Calculated properties

YMg3Pt4Sb4 [#215]; PET-OMAD-S (machine-learned potential); mean linear thermal expansion coefficient at 300 K 13.15 10⁻⁶/K; mean Grüneisen parameter at 300 K 2.056; heat capacity at constant pressure at 300 K 293.3 J/(mol K); entropy at 298.15 K 458.8 J/(mol K)
ErIrSi [#62]; r²SCAN (remark: 4f levels left out); energy above hull 0.0 meV/atom; states at Fermi level 0.31 per eV per atom; unenhanced Sommerfeld coefficient 2.22 mJ/(mol K²); density 12.3 g/cm³; formation energy with spin-orbit coupling -1.190 eV/atom